Calculated properties

Ni3AuSn2 in P6/mmm, hexagonal
functional: SevenNet-l3i5 (machine-learned potential)
unit-cell volume (Z = 1): 103.4 Å³
volume per atom: 17.24 Å³

Fe3Zn in R-3m, rhombohedral
functional: PBEsol
unit-cell volume (hexagonal axes, Z = 3): 137.6 Å³

Rb2O8IBr in I-4m2, tetragonal
functional: HSE06
unit cell volume: 479.3 Å³
number of formula units Z: 2
volume per atom: 19.97 Å³

LiCu2TaSe4 in P-42m
functional: r2SCAN
conventional cell volume (8 atoms): 200.3 Å³

WSe3 in C2/m
functional: PET-OMAD-S (machine-learned potential)
cell volume V: 355.7 Å³
number of formula units Z: 4

Co5O8 in C2, monoclinic
functional: r2SCAN+U
unit cell volume: 257.4 Å³
number of formula units Z: 2

cubic rhenium(VI) oxide in Pm-3m, cubic
functional: vdW-DF
cell volume (4 atoms): 55.16 Å³

Ba2Zn4AlGaGe2 in Amm2, orthorhombic
functional: r2SCAN
unit cell volume (20 atoms): 436.7 Å³
volume per atom: 21.83 Å³